{"formula": "Ca2ZnAl", "sg": "P4/mmm", "xc": "DFT (r2SCAN)", "formation energy [eV per atom]": -0.22}
{"formula": "BaSm2S4", "sg": "Pnma", "xc": "r2SCAN+rVV10 shifted to the HSE06 gap", "remark": "4f levels left out", "calculated onset above band gap [eV]": 0.68, "onset of direct absorption at 10 per μm [eV]": 3.85, "direct absorption at 589 nm [per μm]": 0.00, "efficiency of an ideal solar cell 0.5 μm thick by direct absorption [%]": 3.1}
{"formula": "RbKAsCl6", "sg": "P312", "xc": "r2SCAN+rVV10", "field gradient Vzz (Rb) [×10²¹ V/m²]": -0.059, "field gradient's asymmetry (Rb)": 0.00, "quadrupole coupling size (Rb) [MHz]": 0.191, "highest NQR line (Rb) [MHz]": 0.095, "field gradient Vzz (K) [×10²¹ V/m²]": 1.73, "field gradient's asymmetry (K)": 0.00}
{"formula": "R-3m CaCN2(01-12) on C2/c Lu2SiO5(20-1)", "xc": "r2SCAN+rVV10", "work of separation [J/m²]": 1.33, "shortest distance across [Å]": 2.19, "interface dipole [eV]": -0.61}